First-principles data

| compound | symmetry | method | result |
|---|---|---|---|
| In4AlP4As | Imm2 | r2SCAN | unit cell volume 502.5 Å³; number of formula units Z 2; volume per atom 25.12 Å³ |
| clinoenstatite (MgSiO3) | P21/c | r2SCAN | unit cell volume 415.2 Å³; number of atoms in the cell 40 |
| KTcS4 | I41/a | PBEsol | unit cell volume (Z = 4) 655.7 Å³ |
| SnS2 | Pna21 | PET-MAD-S 1.6 (machine-learned potential) | volume of the unit cell 334.6 Å³; number of atoms in the cell 12 |